compound & symmetry & functional & result \\
\hline
α-platinic oxide & P6₃mc, hexagonal & optB86b-vdW & total spin moment 0.00 μB per formula unit \\
Tl₃Ti(AsO₄)₃ & P2₁3, cubic & r²SCAN & total spin moment 0.00 μB/formula unit \\